First-principles data

Within r²SCAN, Lu2O5Zr [Cmcm, no. 63] is found to have a net magnetic moment μ of 0.00 μB/atom.

Cu2InYZr [P4_2/mnm, no. 136] was studied in r²SCAN, where its net magnetic moment μ equals 0.00 μB/atom.

Within r²SCAN, CdDy2O4 [Fd-3m, no. 227] (remark: 4f moments left out) is found to have a net magnetic moment μ of 0.00 μB/atom.

Mn2O4Sr [P2_1/m, no. 11] was studied in r²SCAN+U+rVV10, where its net magnetic moment μ equals 0.00 μB/atom.

Within PBEsol, Sb3Sc3Ti2 [P6_3/mcm, no. 193] is found to have a net magnetic moment μ of 0.00 μB/atom.

Within HSE06+D3, BiCdIO2 [Amm2, no. 38] is found to have a net magnetic moment μ of 0.00 μB/atom.

MgI2O8 [C2/c] was studied in r²SCAN, where its net magnetic moment μ equals 0.00 μB/atom.

LiO4V2 [P4_1, no. 76] was studied in r²SCAN+U, where its net magnetic moment μ equals 0.43 μB/atom.

Within r²SCAN, LaPd2Sn2 [P4/nmm] is found to have a net magnetic moment μ of 0.00 μB/atom.

Within r²SCAN, O2S2Sc2Ti [P6_3/mmc, no. 194] is found to have a net magnetic moment μ of 0.00 μB/atom.

Within r²SCAN, double perovskite O6OsSr2Y is found to have a net magnetic moment μ of 0.00 μB/atom.

Within PBE, AlPt2Zr [P6_3/mmc, no. 194] is found to have a net magnetic moment μ of 0.00 μB/atom.

BrEuO [P4/nmm, no. 129] was studied in r²SCAN+rVV10 (remark: the magnetic order is undecided), where its net magnetic moment μ equals 2.00 μB/atom.

Within r²SCAN, Ge2O3Te [Ima2, no. 46] is found to have a net magnetic moment μ of 0.00 μB/atom.

Gd3H2NO2 [R3m, no. 160] was studied in PBE, where its net magnetic moment μ equals 0.00 μB/atom.

Cd(NH3)2Cl2 [Cmm2] was studied in r²SCAN+rVV10, where its net magnetic moment μ equals 0.00 μB/atom.

Within r²SCAN, O7PSSc [P1, no. 1] is found to have a net magnetic moment μ of 0.00 μB/atom.

K2LiFeH6 [Fm-3m] was studied in r²SCAN, where its net magnetic moment μ equals 0.10 μB/atom.

Within r²SCAN, Mo3Ti4Zn [P4mm, no. 99] (remark: the magnetic order is undecided) is found to have a net magnetic moment μ of 0.16 μB/atom.

Within r²SCAN, AgCs2IrO5 [Fmm2, no. 42] is found to have a net magnetic moment μ of 0.00 μB/atom.

BaF6SrZn [I4mm, no. 107] was studied in r²SCAN, where its net magnetic moment μ equals 0.00 μB/atom.

Cl2CuO2Sr2 [I4/mmm, no. 139] was studied in r²SCAN, where its net magnetic moment μ equals 0.00 μB/atom.

Within r²SCAN+rVV10, AcLiSb2Se [I4/mmm, no. 139] is found to have a net magnetic moment μ of 0.00 μB/atom.

AsCl2IZn3 [Pm, no. 6] was studied in r²SCAN+rVV10, where its net magnetic moment μ equals 0.00 μB/atom.

CuP4Se3Cl [P21/c] was studied in r²SCAN+rVV10, where its net magnetic moment μ equals 0.00 μB/atom.

CuRbTa2Te5 [P2_1/m, no. 11] was studied in r²SCAN, where its net magnetic moment μ equals 0.00 μB/atom.

Within HSE06, O6Sr2VW [I4/m, no. 87] is found to have a net magnetic moment μ of 0.00 μB/atom.

Within r²SCAN, O3RhSr [Imma, no. 74] is found to have a net magnetic moment μ of 0.20 μB/atom.

Cu3O4V [I-42m, no. 121] was studied in r²SCAN, where its net magnetic moment μ equals 0.00 μB/atom.

Al3Ge2LiSc3 [P-62m, no. 189] was studied in PBEsol, where its net magnetic moment μ equals 0.00 μB/atom.

CsPb2Br2Cl3 [C2/c] was studied in PBE, where its net magnetic moment μ equals 0.00 μB/atom.

chalcopyrite AgInTe2 was studied in HSEsol, where its net magnetic moment μ equals 0.00 μB/atom.